Calculated properties

We ran LDA on the indium manganese vanadium bromide InMnVBr6 (space group P312) and found that its D(E) averaged from about 0.2 eV below to about 0.2 eV above EF is 0.568 states/eV per atom, its spin polarisation of the electronic states near the Fermi level is 99.34 % and its highest spin moment of any atom is 4.622 Bohr magnetons.
We ran HISS on ZnAg3 intermetallic (space group Pmmm) (on the lattice of MgAg3) and found that its theoretical Eg is 0.00 eV.
We ran HSE06 on LuI3 (space group R-3) and found that its theoretical Eg is 3.89 eV. As measured, it has a band gap of 4.2 eV.
When the barium platinum arsenide Ba3PtAs4 (space group Immm) is calculated with r2SCAN+rVV10, the 5d-projected local density of states at the Fermi level per eV per barium atom is 0.16, the 5d-projected local density of states at the Fermi level per eV per platinum atom is 0.22, the 4s-projected local density of states at the Fermi level per eV per arsenic atom is 0.023 and the 4p-projected local density of states at the Fermi level per eV per arsenic atom is 0.23.
We ran r2SCAN on face-centered cubic elemental rhodium and found that its modulus of rigidity (G) is 163 GPa and its Young's modulus E is 411 GPa. Measurements on it find a shear modulus of 153 GPa and a Young's modulus of 379 GPa (fcc).
When the zirconium aluminum nitride Zr5Al3N (space group P63/mcm) is calculated with r2SCAN, the relative change in cell parameter a (%) for a relative volume change of 1% is 0.29 and the percent c-axis strain at 1% volumetric strain is 0.42.
We ran r2SCAN+D3(BJ) on Mg5STe4 (space group I-4m2) and found that its volume is 30.6 Å3/atom.
When WPt8 intermetallic (space group I4/mmm) is calculated with PET-OMat-S (machine-learned potential) (remark: without LO-TO splitting), the ω_max(Γ) is 173 cm-1.
When the uranium osmium silicide U4Os7Si6 (space group I4/mmm) is calculated with r2SCAN, the bulk modulus B is 192 GPa.
When the rubidium gallium germanide Rb4Ga4Ge19 (space group P-43n) is calculated with r2SCAN, the bulk modulus B is 57 GPa.
We ran r2SCAN+rVV10 shifted to the HSE06 gap on CdBr2·2H2O (space group C2/m) and found that its nb(589 nm) is 1.70, its n (λ = 589 nm, E at 41° to c) is 1.78 and its real part of the refractive index at 589 nm with the electric field 48° off the a axis is 1.85.
When Ge5Te6 (space group R-3m) is calculated with r2SCAN+rVV10, the shortest Ge–Te bond length is 2.78 Å.
We ran r2SCAN on SrPd4P2 (space group P42/mnm) and found that its DOS(EF) is 0.51 per eV per atom.
We ran r2SCAN on the strontium silver fluoride SrAgF6 (space group P-1) and found that its ΔE to next VB (same spin) is 0.78 eV.
When the uranium cobalt germanide U3Co2Ge7 (space group Cmmm) is calculated with r2SCAN, the electric field gradient (EFG) Vzz at cobalt nuclei is -1.37 ×10²¹ V/m², the EFG asymmetry (Co) is 0.97, the modulus of the cobalt nuclear quadrupole coupling e²Qq/h is 13.9 MHz and the highest zero-field quadrupole resonance frequency of the Co nuclei is 2.68 MHz.
We ran r2SCAN on the barium aluminum protactinium oxide BaAlPaO5 (space group C2/c) and found that its electron effective mass for density of states calculations is 20 m0, its Nc at 300 K is 2.3e+21 per cm³, its splitting between the lowest and second-lowest conduction bands is 0.00 eV, its mh* is 3.6 m0, its effective hole mass for density of states calculations is 5.5 m0 and its valence-band effective DOS at 300 K is 3.2e+20 per cm³.
We ran r2SCAN+rVV10 on melt-quenched amorphous Si0.94Zr0.06O1.26N0.49 (remark: a learned potential made the glass; this method failed its lab check; its conductivities tend to be low) and found that its Allen-Feldman thermal conductivity at 600 K is 1.17 W/mK.
We ran r2SCAN+rVV10 on the (0001) surface of SnS2 (space group P63/mmc) (ending in S over Sn, from the bulk band edges) and found that its conduction band minimum below the vacuum level is 5.36 eV. In experiments on SnS2 (P-3m1), the surface electron affinity is 4.2 eV.
We ran r2SCAN+rVV10 on the (221) surface of La3Ag (space group Pm-3m) and found that its work function is 2.93 eV.
We ran r2SCAN on Fe6Rh5Ir intermetallic (space group Immm) and found that its Fe 3d orbital occupancy per atom is 6.4, its Fe 3d-band center vs. EF (occupied states) is -4.03 eV, its Rh 4d orbital occupancy per atom is 8.4, its Rh 4d-band center vs. EF (occupied states) is -3.35 eV, its Ir 5d orbital occupancy per atom is 8.2 and its Ir 5d-band center vs. EF (occupied states) is -3.49 eV.
We ran r2SCAN on Hf6Ni16Ge7 (space group Fm-3m) and found that its DOS(EF) is 0.52 per eV per atom.
We ran r2SCAN on the barium zirconium oxide Ba2Zr2O5 (space group Imma) and found that its modulus of rigidity (G) is 78.2 GPa, its Young's modulus E is 193 GPa, its Poisson ratio (ν) is 0.23, its density ρ is 5.96 g/cm³, its bulk modulus is 119 GPa and its universal anisotropy is 0.15.
We ran SOGGA on Ni5CuGa4 intermetallic (space group P4/mmm) (-2.4% biaxial strain in the (001) plane) and found that its D(E) averaged from about 0.2 eV below to about 0.2 eV above EF is 0.472 states/eV per atom and its average in-plane stress (tensile positive) is -2.158 GPa.
When PaSbO5 (space group Pmma) is calculated with HSE06, the theoretical minimum direct band gap is 2.94 eV.
When C4H6CoO6 (space group P21/c) is calculated with r2SCAN+U+rVV10 shifted to the HSE06 gap, the real part of the refractive index at 589 nm with the electric field 4° off the a axis is 1.64, the nb(589 nm) is 1.64 and the index of refraction at 589 nm almost perpendicular to the ab-plane is 1.69.
We ran r2SCAN on SrGe2B2O8 (space group Pnma) and found that its band gap pressure coefficient is 30.1 meV/GPa, its theoretical hydrostatic deformation potential of the gap (dE_g/dlnV) is -2.75 eV, its theoretical volume deformation potential of the minimum direct band gap is -2.75 eV and its bulk modulus is 91.3 GPa.
We ran r2SCAN+rVV10 with HSE06 band edges on N on Se's site in Mg2TeSe (space group P3m1) (remark: further charges may be stable) and found that its (-1/0) thermodynamic transition level above the valence band edge is 0.54 eV and its (-1/0) thermodynamic transition level below the conduction band edge is 2.12 eV.
We ran r2SCAN on SrCaBiF2 (space group I4mm) and found that its ε′(633 nm) is -0.83 and its imaginary part of the relative permittivity at 633 nm is 0.31.
When the scandium palladium phosphide Sc3Pd4P4 (space group Immm) is calculated with r2SCAN, the volume is 15.7 Å3/atom.
When NaAlPb2O6 (space group R3) is calculated with r2SCAN, the min. optical phonon freq. at Γ (imag. as negative) is 125.0 cm-1.
When Ca2Pd3Al5 (space group Ibam) is calculated with r2SCAN, the resistivity × MFP, worst axis is 21.5 ×10⁻¹⁶ Ω m².
We ran r2SCAN on Hf2TiNiIr2Al3 (space group Amm2) and found that its DOS(EF) is 0.20 per eV per atom.